At the r2SCAN and r2SCAN+rVV10 level, BaSr4S5 (Immm) shows a frequency of the highest polar LO mode of 289 cm⁻¹. According to DFT-r2SCAN, Pb2B2O5 (No. 1) has a frequency of the highest polar LO mode of 1381 cm⁻¹.